Simulation summary

formula & symmetry & theory & result \\
\hline
Rb₂AgCaCl₅ & Cmc2₁ & r²SCAN+rVV10 & unit cell volume (Z = 4) 1008 Å³; volume per atom 28.00 Å³ \\
Ta₂GaC & R3̄m & HSE & unit cell volume (hexagonal axes, Z = 3) 172.4 Å³ \\